Simulation summary

In2Ga3Al2Sb7 (R3m) was studied in HSE06, where its cell volume (hexagonal axes) equals 1294 Å³ and its number of formula units Z equals 3.
Within r2SCAN, BaSnN2 (P4/nmm) is found to have a unit cell volume of 143.1 Å³ and a number of atoms in the cell of 8.
FePd (R-3m) was studied in PBE, where its conventional cell volume (hexagonal axes, 6 atoms) equals 83.37 Å³ and its volume per atom equals 13.90 Å³.
AuSi (Cmcm) was studied in r²SCAN+rVV10, where its unit cell volume (Z = 8) equals 330.7 Å³.
Mg4Mn2As2Te3 (I-4m2) was studied in r2SCAN, where its conventional cell volume (22 atoms) equals 617.3 Å³.
Within r2SCAN, TaMoCN (Imm2) is found to have a cell volume V (Z = 2) of 84.72 Å³.
Within PBE, orthorhombic CrN (Pmmn) is found to have a unit-cell volume (4 atoms) of 35.00 Å³ and a volume per atom of 8.750 Å³.
Zn2SeTe (R3m) was studied in Stillinger-Weber (force field), where its cell volume V (hexagonal axes) equals 307.7 Å³ and its number of atoms in the cell equals 12.
Within Stillinger-Weber (force field), Zn2SSe (P-4m2) is found to have a unit-cell volume (4 atoms) of 85.91 Å³.
Within r2SCAN, HgAl4 (Pmmn) is found to have a cell volume of 357.8 Å³ and a number of atoms in the cell of 20.
Mg2SnGeO6 (Cm) was studied in rigid-ion Morse (force field), where its cell volume V equals 238.1 Å³ and its number of formula units Z equals 2.
NaErF4 (P3) was studied in r2SCAN, where its volume of the conventional unit cell (54 atoms) equals 628.0 Å³.
AlGa3N4 (Pmm2) was studied in PBEsol, where its volume of the conventional unit cell (8 atoms) equals 89.10 Å³ and its volume per atom equals 11.14 Å³.
Within r2SCAN, Y4Se3OF4 (I4mm) is found to have a unit cell volume (24 atoms) of 421.5 Å³.
NaTlAg2Cl6 (R3) was studied in r²SCAN+rVV10, where its unit-cell volume (hexagonal axes, 30 atoms) equals 729.3 Å³.
BeCd5Te6 (R3) was studied in r2SCAN, where its unit cell volume (hexagonal axes, Z = 3) equals 1179 Å³.